DFT results

AgAuLu₂Te₄ (space group P2₁), gap: HSE06, wavelength: 589, thickness: 500 by HSE06 (with PBE's spin-orbit coupling added) -> calculated lowest direct gap minus fundamental gap (SOC included) 0.00 eV